Calculated properties

LaGaSe2 [Pm, no. 6], neutral La self-interstitial, 24-atom cell by GGA-PBEsol => maximum host-atom displacement Δr_max 0.854 Å
La2Pd4Zn3In [P-4m2, no. 115], neutral La self-interstitial, 30-atom cell by r2SCAN meta-GGA => maximum host-atom displacement Δr_max 1.033 Å